[r2SCAN+rVV10] orthorhombic V2O5 (Pnma), T = 300 K: frequency below which heat is carried (50%) = 76 cm-1, frequency below which heat is carried (90%) = 384 cm-1
[PBEsol] monoclinic Na3Tl2Br5 (C2/m): volume = 30.2 Å³/atom
[r2SCAN] Y4GeSiS2 (I-4m2): nearest neighbours (Y–Ge) = 2.86 Å, nearest neighbours (Y–S) = 2.86 Å, nearest neighbours (Y–Si) = 2.86 Å
[r2SCAN] Ti3MoGa2C2 (P3m1): volume = 13.4 Å³/atom
[r2SCAN+D3(BJ)] LiO2Cl (Cmcm), at 1 GPa: lowest optical phonon at the zone centre (negative if imaginary) = 48.10 cm⁻¹
[r2SCAN] Au4GaBi2Sb (P2/m): plasma frequency = 7.11 eV, rms Fermi velocity = 10.8 ×10⁵ m/s, resistivity times mean free path = 11.1 ×10⁻¹⁶ Ω m², lowest plasma frequency = 6.47 eV, highest plasma frequency = 7.82 eV, resistivity times mean free path along best axis = 9.72 ×10⁻¹⁶ Ω m²
[r2SCAN with HSE06 band edges] tetragonal Mg2TiO4 (P4_122), hydrogen in an interstitial position (H_i): transition level above valence band (+1/0) = 3.97 eV, transition level below conduction band (+1/0) = 1.26 eV
[LDA] trigonal InAl3N3Sb (P3m1): density of states within about 0.2 eV of the Fermi level = 0.138 states/eV per atom
[PBEsol] Mg2Hg (Pnma), (100) surface: surface energy = 0.75 J/m2
[r2SCAN] hexagonal BaHgSn (P6_3/mmc): wavelength (dip in reflectance) = 480 nm, reflectance (dip in reflectance) = 37 %
[r2SCAN] Si (C2/m): hole mass (at 19° from c) = 0.20 m_e, hole mass (at 19° from the normal to the bc plane) = 0.28 m_e, hole mass (along b) = 0.57 m_e; vs experimental value: Si (Fd-3m): hole mass 0.537 m_e
[BEEF-vdW] tetragonal MgPtIn (I4mm), (100) surface plane, 8.7 Å thick layer (remark: doubtful: it includes the strain energy of another functional's geometry): surface energy = 1.12 J/m2